Computed values

Zn₂Mn₃O₈ in P6₃mc, hexagonal; r²SCAN+U; electron mass m* in the basal (ab) plane: 1.2 m0; electron effective mass along c: 1.2 m0
BaCu₂Ga₂Al in Cmcm, orthorhombic; r2SCAN; average net Bader charge per Ba atom: 1.11 e; average net Bader charge per Cu atom: -0.57 e; average net Bader charge per Ga atom: -0.42 e; average net Bader charge per Al atom: 0.85 e
TaAs (103) on a ZnCN₂ (110) substrate; r²SCAN+rVV10; minimum distance across the interface d_min: 2.19 Å; dipole-induced potential shift at the interface: -0.60 eV
Na₄InBr₅ (100) in I4/m, tetragonal, 19.2 Å slab; TM; surface ionization potential: 4.3 eV
NiIr₂O₆ in P321, trigonal; r²SCAN+U; Ni 3d projected DOS at the Fermi level (states/eV per Ni atom): 0.20; Ir 5d projected DOS at the Fermi level (states/eV per Ir atom): 0.91; O 2p projected DOS at the Fermi level (states/eV per O atom): 0.32
Ca2La2RhPt2 in C2/m; r2SCAN; N(E_F) with SOC: 0.59 per eV per atom; cohesive energy with SOC: 4.74 eV/atom
In₂TeS₅ in P1, triclinic, hole carriers; HSE06+SOC; peak relaxation-time-normalized power factor at 300 K: 16 ×10¹⁰ W/(m K² s); peak relaxation-time-normalized power factor at 600 K: 27 ×10¹⁰ W/(m K² s); peak relaxation-time-normalized power factor at 900 K: 31 ×10¹⁰ W/(m K² s)
C₁₀H₈BrNO₂ in P1̄, triclinic; r²SCAN+rVV10; B/G: 3.30; speed of longitudinal sound waves: 3.26 km/s; shear-wave speed c_s: 1.51 km/s; average acoustic velocity: 1.70 km/s; Debye temperature: 233 K; minimum phonon thermal conductivity: 0.74 W/(m K)
Y₂In₃Ga₃ in Pmmm, orthorhombic; r2SCAN; bulk modulus B_0: 66 GPa
CaCo4In6 in I-42m, (100) surface, 9.9 Å film; PBEsol; net spin moment: 0.3 Bohr magnetons per atom
orthorhombic FeGaO3 in Pna21; r²SCAN+U (remark: without LO-TO splitting); highest phonon wavenumber at q = 0 (without LO–TO splitting): 749 1/cm
amorphous BeCaO2 on GaN; r2SCAN (remark: a learned potential made the glass); insulator density: 2.62 g cm⁻³; ion-clamped dielectric constant of the insulator: 2.87